r²SCAN predicts that PtBa5 (Cm) has a ρ_calc of 4.51 g/cm³.